First-principles data

orthorhombic Ge2 Hf1 O8 Si1 [Pmmm] by r²SCAN -> electron effective mass m* 0.39 m0
Zn2In3GaO8 [R-3m] by EV93 -> electron effective mass m* 0.23 m0
Ag4CuBr5 [R3m] by r²SCAN -> electron effective mass m* 0.22 m0
LuO(OH) [P21/m] by r²SCAN -> electron effective mass m* 0.44 m0
tetragonal F [I4/m], at p = 4 GPa by r2SCAN+D3(BJ) -> electron effective mass m* 2.42 m0
triclinic Cr2 Mo1 O6 Si1 [P1] by r2SCAN+U -> electron effective mass m* 3.70 m0
monoclinic As4 Br3 Cl1 Se4 [Cm] by rVV10 -> electron effective mass m* 0.42 m0
AlNbO4 [I41md] by r²SCAN -> electron effective mass m* 1.90 m0
Lu3InGaN5 [Imm2] by r²SCAN -> electron effective mass m* 0.58 m0
NaMgMnBr5 [C2/c] by r2SCAN+U+rVV10 -> electron effective mass m* 0.41 m0
monoclinic As1 F1 O1 [Cc] by PBEsol+D3(BJ) -> electron effective mass m* 0.85 m0
C13H9Cu2IN4 [P21/m] by r2SCAN+rVV10 -> electron effective mass m* 1.90 m0